DFT results

crystal & symmetry & method & result \\
\hline
PtSrAs & P$\bar{6}$m2 & DFT (r2SCAN) & volume of the conventional unit cell (Z = 1) 70.88 Å³ \\
LiICl$_2$ & R$\bar{3}$m & r2SCAN+rVV10 & volume of the conventional unit cell (hexagonal axes) 317.2 Å³; number of atoms in the cell 12 \\
CuBSe$_2$ & P$\bar{4}$m2 & hybrid DFT (HSE06) & volume of the conventional unit cell 68.24 Å³; number of atoms in the cell 4 \\
BaCdSb2 & I4/mmm & HSEsol & volume of the conventional unit cell 493.8 Å³; number of atoms in the cell 16 \\